Computed values

| Crystal | Space group | Case | Theory | Magnetization M [μB per atom] |
|---|---|---|---|---|
| Fe$_4$PtPd$_3$ | P4/mmm | on the lattice of Fe4CoPd3 | r2SCAN | 1.76 |
| Na$_7$TaO$_6$ | R3 | - | r2SCAN | 0.00 |